Calculated properties

LDA run on orthorhombic ordered CdS0.25Se0.25Te0.5 [No. 25], neutral tellurium monovacancy, 32-site supercell, all Δμ = 0 relative to the elemental phases finished: defect formation energy = 2.30 eV
r2SCAN run on trigonal BiTiRuO6 [No. 149], neutral oxygen monovacancy, O-rich finished: defect formation energy = 3.01 eV